At the r2SCAN level, MgRh4Zn2Ga in P4/mmm shows an electrons per atom (filled shells, Rh 4d) of 8.7, a band centre from the Fermi level (filled shells, Rh 4d) of -2.05 eV, an electrons per atom (filled shells, Zn 3d) of 10, a band centre from the Fermi level (filled shells, Zn 3d) of -6.77 eV, an electrons per atom (filled shells, Ga 4s) of 1.2 and a band centre from the Fermi level (filled shells, Ga 4s) of -7.07 eV.
At the r2SCAN+rVV10 shifted to the HSE06 gap level, GdAgSe2 in I41md shows a refractive index at 589 nm (across c) of 3.24 and a refractive index at 589 nm (along c) of 3.02.
At the r2SCAN shifted to the HSE06 gap level, AuInGeS3 in Cmcm shows a refractive index at long wavelengths of 3.22, an electronic permittivity of 10.4, a refractive index at 589 nm of 3.88, a birefringence at long wavelengths of 0.342, a birefringence at 589 nm of 0.593 and an onset of direct absorption at 1 per μm of 1.52 eV.
According to r2SCAN, Ba2Cd2(PO4)2(SeO3) in P21/c has a magnetic moment of 0.0 μB/atom.
According to r2SCAN, KH2C10O8S4 in P-1 has a mean on site force constant (K) of 38 N/m, a mean on site force constant (H) of 110 N/m, a mean on site force constant (C) of 699 N/m, a mean on site force constant (O) of 444 N/m and a mean on site force constant (S) of 314 N/m.
At the HSE06 level, Hf3ZrMn2GaSb2 in Amm2 (remark: not the ground state) shows a density of states within about 0.4 eV of the Fermi level of 0.373 states/eV per atom, a spin polarisation near the Fermi level of 2.09 % and a largest spin moment on one atom of 4.410 μB.
According to an optimally tuned hybrid with spin-orbit coupling, anti-Ruddlesden-Popper Ba4Sb2O in I4/mmm has a calculated band gap of 1.2 eV.
At the r2SCAN level, Rh7Al in Fm-3m shows a volume of 14 Å³/atom.
According to r2SCAN+rVV10, C22H10Cl6 in P-1 has an energy above hull of 197 meV/atom, a cohesive energy of 5.32 eV/atom and a density of 1.76 g/cm³.
According to r2SCAN, Zr2Cd3 in P4/nmm has a density of 8.048 g/cm³, a mean distance to the nearest neighbour of 3.059 Å, a lattice constant a of 3.180 Å, a lattice constant c of 21.21 Å and a mean distance from the Cd site to its first shell of neighbours of 3.165 Å.
At the Boltzmann equation in PET-MAD, on a structure that the potential relaxed and DFT didn't level, BaCaSi in F-43m (temperature: 300) shows a share of the lattice thermal conductivity that is tunnelling between modes at 300 K by the Boltzmann equation in a learned potential of 3.22 %, a share of the heat-carrying phonons' scattering that is by four-phonon collisions at 300 K by the Boltzmann equation in a learned potential of 18.9 %, a free path beyond which half of the heat is carried at 300 K by the Boltzmann equation in a learned potential of 75.7 nm, a lattice thermal conductivity along a at 300 K by the Boltzmann equation in a learned potential of 3.76 W/(m K), a lattice thermal conductivity along b at 300 K by the Boltzmann equation in a learned potential of 3.76 W/(m K) and a lattice thermal conductivity along c at 300 K by the Boltzmann equation in a learned potential of 3.76 W/(m K).
At the r2SCAN+rVV10 level, P21/m Ir4Si5(001) on P63/mmc YCuO2(10-10) shows a shortest distance across of 1.62 Å and an interface dipole of 1.47 eV.
At the r2SCAN level, Cs2Ba2(CO3)3 in I213 shows a formation energy of -2.2 eV/atom.
According to r2SCAN, Li4FeH6 in R-3c has a distance to the next valence band of 0.00 eV.
At the r2SCAN level, IrF3 (iridium trifluoride) in Fd-3m shows a bulk over shear modulus of 1.58, a longitudinal sound speed of 3.45 km/s, a transverse sound speed of 2.02 km/s, a mean sound speed of 2.24 km/s, a Debye temperature of 259 K and a minimum lattice thermal conductivity of 0.63 W/(m K).
At the PBEsol level, ZrVAs in I4/mmm shows a volume of 16 Å³/atom.
According to r2SCAN+U, Mn4SiO7 in P63 (at 300 K) has a cubic forces at classical thermal displacements percent of harmonic of 15, a four phonon percent of heat carrying phonons scattering of 7 and a tunnelling percent of conductivity of 12.
At the r2SCAN level, RbCd5 in P6/mmm shows a resistivity at 300 K of 31 μΩ cm.
According to r2SCAN+rVV10, Tl2PbHgCl6 in R3 has a mean Bader basin volume (Tl) of 34.0 Å³, a mean Bader basin volume (Pb) of 23.5 Å³, a mean Bader basin volume (Hg) of 19.6 Å³ and a mean Bader basin volume (Cl) of 31.6 Å³.
At the r2SCAN with spin–orbit coupling level, holes in Sb2S3 (antimony trisulfide) in P21/m (remark: The undoped crystal's own electrons and holes change the coefficient by 10 μV/K or more up to 10¹⁸ per cm³ at 900 K, and the second set's often at heavier doping and lower temperature too. Those values hang on the gap, and on giving electrons and holes the same relaxation time. r2SCAN usually makes a gap too narrow) shows a highest power factor over relaxation time (300 K) of 12 ×10¹⁰ W/(m K² s), a highest power factor over relaxation time (600 K) of 34 ×10¹⁰ W/(m K² s) and a highest power factor over relaxation time (900 K) of 57 ×10¹⁰ W/(m K² s).
According to r2SCAN with spin–orbit coupling, electrons in Ba2Cu2ThS5 in C2/m (remark: The undoped crystal's own electrons and holes change the coefficient by 10 μV/K or more up to 10¹⁸ per cm³ at 900 K, and the second set's often at heavier doping and lower temperature too. Those values hang on the gap, and on giving electrons and holes the same relaxation time. r2SCAN usually makes a gap too narrow) has a Seebeck coefficient at 900 K (doping 1e+18 per cm³) of -567 μV/K, a Seebeck coefficient at 900 K (doping 1e+19 per cm³) of -389 μV/K and a Seebeck coefficient at 900 K (doping 1e+20 per cm³) of -201 μV/K.
According to r2SCAN+rVV10 with HSE06 band edges, an aluminum-for-zirconium substitution in ZrSnF6 in P2/c (at the allowed chemical potentials that minimize its formation energy) (remark: further charges may be stable) has a formation energy with Fermi level at valence band top (charge 0) of 2.56 eV and a formation energy with Fermi level at valence band top (charge -1) of 4.12 eV.
At the r2SCAN level, LuPa2O6 in Immm shows a unscreened plasma energy of free electrons of 1.35 eV, a least unscreened plasma energy over polarisations of 0.91 eV, a lowest plasmon of 1.31 eV, a width of clear window above plasmon of 3.22 eV, a sunlight absorbed by an opaque piece of 83 % and a daylight through a 10 nm film of 94 %.
At the PBEsol+DMFT level, RuPtAl2 in P4/mmm shows a largest lasting moment of a d shell in the paramagnet of 0.000 μB, a largest instantaneous moment of a d shell of 1.361 μB and a mass enhancement of the quasiparticles of 1.064.
At the LDA level, WCrO6 in P4/nmm shows a volume of 13 Å³/atom.
According to r2SCAN+U, LaNiO3 in Imma has a nearest neighbours (Ni–O) of 1.95 Å and a nearest neighbours (La–O) of 2.42 Å.
According to r2SCAN+rVV10 with HSE06 band edges, a cubic Y3Al5O12(100)/antiperovskite K3OI(100) junction has a valence offset (film less substrate) of -2.71 eV and a conduction offset (film less substrate) of 1.18 eV.
According to r2SCAN+rVV10, TiNiBi in Pmma has a quadrupole coupling size (Ni) of 28.7 MHz, a highest NQR line (Ni) of 14.7 MHz, a field gradient Vzz (Bi) of 32.3 ×10²¹ V/m², a field gradient's asymmetry (Bi) of 0.80, a quadrupole coupling size (Bi) of 330 MHz and a highest NQR line (Bi) of 52.0 MHz.
According to MACE-MPA-0 (machine-learned potential), Ca4BiTe2Br in I4/mmm (1 GPa) has a lowest optical phonon at the zone centre (negative if imaginary) of 54.45 cm⁻¹.
According to r2SCAN shifted to the HSE06 gap, Nb3O2Cl5 in Pnnm has a refractive index at long wavelengths of 2.45, an electronic permittivity of 6.00, a refractive index at 589 nm of 2.67, a birefringence at long wavelengths of 0.358, a birefringence at 589 nm of 0.316 and an onset of direct absorption at 1 per μm of 1.85 eV.
At the r2SCAN+U level, Bi2FeSnO6 in P21/c shows a field gradient Vzz (Bi) of 9.98 ×10²¹ V/m², a field gradient's asymmetry (Bi) of 0.69, a quadrupole coupling size (Bi) of 102 MHz, a highest NQR line (Bi) of 16.3 MHz, a field gradient Vzz (Fe) of 15.4 ×10²¹ V/m² and a field gradient's asymmetry (Fe) of 0.54.
At the HSE06 level, MgSiB4 in Cmmm (remark: doubtful: it includes the strain energy of another functional's geometry) shows an energy relative to the P6/mmm order of -10.06 meV/atom.